r2SCAN meta-GGA predicts that melt-quenched amorphous Ta₀.₇₆Ti₀.₂₄O₂.₃₈ (remark: a learned potential made the glass) has an ε_s of 21.305.
PBE0 gives rhombohedral BaCa₂SeO₆ (R3̄) (+2% biaxial strain in (0001), no Poisson relaxation) a theoretical min. direct gap of 5.425 eV, a strain energy per atom of 9.004 meV atom⁻¹ and a mean in-plane stress (negative in compression) of 4.817 GPa.
r²SCAN+D3(BJ) predicts that SAt (P-1) has a theoretical band-gap energy of 1.34 eV.
r2SCAN meta-GGA predicts that tetragonal YScGe (I4/mmm) (remark: metallic, and in good metals electrons carry most of the heat) has a ratio of bulk modulus to shear modulus of 1.40, a longitudinal wave speed c_L of 5.50 km/s, a shear wave velocity of 3.33 km/s, a mean sound speed of 3.68 km/s, a Θ_D of 384 K and an amorphous limit of the lattice thermal conductivity of 0.83 W m⁻¹ K⁻¹.
PET-OMAD-S (machine-learned potential) predicts that tetragonal TaNbN (P4/nmm) has an elastic constant C44 of 78.32 GPa, a Hill-averaged Poisson ratio of 0.319, a polycrystalline longitudinal elastic wave velocity v_l of 5.394 km/s, a transverse acoustic velocity v_T in polycrystalline form of 2.780 km/s and a Debye temperature from elastic constants of 394.7 K.
r²SCAN+rVV10 gives Ba3GdTiS6 (R-3c) an electric field gradient (EFG) V_zz at barium nuclei of 5.67 ×10²¹ V/m², an asymmetry parameter of the electric field gradient at Ba of 0.80, an absolute value of eQV_zz/h at the barium nucleus of 32.3 MHz, a highest nuclear quadrupole resonance frequency of barium of 17.8 MHz, an electric field gradient (EFG) V_zz at gadolinium nuclei of -21.2 ×10²¹ V/m² and an asymmetry parameter of the electric field gradient at Gd of 0.00.
MS-PBEl predicts that orthorhombic Cs₄Na₂Li₂TeSe₃ (Fmm2) (at a pressure of 1.5 GPa) has an atomic volume of 32.4 Å3/atom.
r²SCAN+rVV10 with HSE06 band edges predicts that N on S's site in HfS2 (R-3m) has a (0/-1) level relative to the valence band maximum of 0.03 eV.
r2SCAN meta-GGA predicts that rhombohedral Ba₂PtCu₆Ga (R3̄m) has a ρ × λ (worst axis) of 23.1 ×10⁻¹⁶ Ω m².
GW (G0W0 from r²SCAN) predicts that monoclinic NaCN (Cc) has a theoretical band-gap energy of 9.12 eV.
HSE06 hybrid DFT predicts that BaLa2Re4O12 (Amm2) has a total magnetic moment per atom of 0.00 μ_B/atom.
r2SCAN meta-GGA predicts that Mg2InGa9 (P4/mmm) has an energy width ΔE of the hyperbolic window of 0.00 eV and an interband ε_2 averaged over 800–2500 nm of 115.
DFT (PBEsol) gives monoclinic NaIn₂Cl₃ (C2/m) a mean electronic dielectric constant ε_∞ of 4.977 and a zero-frequency electronic refractive index (directional average) of 2.231.
r2SCAN meta-GGA gives tetragonal Mg₂ZnO₃ (P4/nmm) (ε_[100] = -1.5%, uniaxial) a c-axis lattice parameter of 12.75 Å, a crystal density of 4.794 g/cm3, an average nearest-neighbor distance of 2.096 Å, a minimum distance from Mg to its nearest neighbors of 2.093 Å, a longest Mg–neighbour distance in the first coordination sphere of 2.118 Å and an avg. transverse strain ε_T of 0.339 %.
r2SCAN meta-GGA predicts that a complex of a substitutional Sb dopant and a Si self-interstitial in Si has a (+3/+2) level relative to the valence band maximum of -0.02 eV.
r²SCAN+U gives orthorhombic BiMn₂O₂(PO₄) (Pnma) a mean Bi on-site force constant of 238 N/m, a mean Mn on-site force constant of 148 N/m, a mean P on-site force constant of 974 N/m and a mean O on-site force constant of 268 N/m.
r2SCAN meta-GGA gives tetragonal ordered W₀.₇₅Mo₀.₂₅ (P4/mmm) (remark: metallic, and in good metals electrons carry most of the heat) an electronic thermal conductivity from the Wiedemann–Franz law at 300 K of 130 W m⁻¹ K⁻¹, a ratio of bulk modulus to shear modulus of 2.05, a longitudinal wave speed c_L of 5.48 km/s, a shear wave velocity of 2.98 km/s, a mean sound speed of 3.32 km/s, a Θ_D of 394 K and an amorphous limit of the lattice thermal conductivity of 1.0 W m⁻¹ K⁻¹.
r2SCAN meta-GGA predicts that ZnAs (Cm) has a formation energy from the elements of -0.15 eV per atom.
r2SCAN meta-GGA predicts that rhombohedral PbNd₃MgSb₃O₁₄ (R3̄m) has a crystal density of 7.06 g/cm3 and a decomposition energy (negative if stable) of -5 meV atom⁻¹.
r²SCAN + spin-orbit coupling gives holes in orthorhombic Hf₂N₂S (Immm) a maximum power factor divided by relaxation time at 300 K of 7.4 ×10¹⁰ W/(m K² s), a maximum power factor divided by relaxation time at 600 K of 18 ×10¹⁰ W/(m K² s) and a maximum power factor divided by relaxation time at 900 K of 27 ×10¹⁰ W/(m K² s).
r2SCAN meta-GGA gives Tm2Ni2In (P4/mbm) a formation energy from the elements of -0.56 eV per atom.
HSE06 hybrid DFT predicts that triclinic MnBO₃ (P1̄) has a maximum absolute site-projected moment within Mn spheres of 4.17 μ_B.
r²SCAN and r²SCAN+rVV10 gives monoclinic Hg₂AsCl₂ (C2/m) an optical dielectric constant of 6.56, an ε_ionic of 12.2, a refractive index n of 2.56, an optical anisotropy Δn of 0.223, a reflectivity below the band gap of 0.192 and an electronic polarizability of 19.7 Å³ per formula unit.
r2SCAN meta-GGA gives tetragonal Ce₂Pt₂Pb (P4/mbm) a N_5d(E_F) of Ce in states/(eV·Ce atom) of 0.59, a N_4f(E_F) of Ce in states/(eV·Ce atom) of 1.20, a N_5d(E_F) of Pt in states/(eV·Pt atom) of 0.14, a N_6s(E_F) of Pb in states/(eV·Pb atom) of 0.028 and a N_6p(E_F) of Pb in states/(eV·Pb atom) of 0.42.
HSE06 hybrid DFT gives orthorhombic BaGa₂B₂O₇ (Cmcm) a theoretical band-gap energy of 6.04 eV.
r2SCAN meta-GGA predicts that TiNb5C5 (C2/m) has a compression modulus of 269 GPa.
r²SCAN+rVV10 predicts that rhombohedral In₂TaNb₂S₆ (R32) has a bare Drude plasma energy of 2.15 eV, a lowest bare plasma energy over all polarisations of 0.61 eV, a lowest plasmon frequency of 19.66 eV, a solar absorptance of an opaque sample of 64 %, a visible light transmittance of a 10 nm film of 44 % and an energy width ΔE of the hyperbolic window of 0.27 eV.
PET-OMat-S (machine-learned potential) gives tetragonal YSn₂ (I4₁/amd) an atomic volume of 29.1 Å3/atom.
r²SCAN+U, scaled to measurement predicts that trigonal Ca₄Nb₂O₉ (P3̄c1) has a r2SCAN+U-derived photon energy of Mn(II) emission of 1.91 eV.
r²SCAN + spin-orbit coupling predicts that electrons in monoclinic YZnF₅ (C2/c) has a Seebeck coefficient at 300 K and a carrier concentration of 1e+18 cm⁻³ of -424 uV/K, a Seebeck coefficient at 300 K and a carrier concentration of 1e+19 cm⁻³ of -232 uV/K and a Seebeck coefficient at 300 K and a carrier concentration of 1e+20 cm⁻³ of -79 uV/K.
r2SCAN meta-GGA predicts that MoIr2Ge3 (Pmc21) has an atomic volume of 15.7 Å3/atom.
HLE17 predicts that the (0001) surface of trigonal SrAg₂S₂ (P3̄m1) (13.8-Å-thick slab) has an E_vac − E_CBM of 3.87 eV.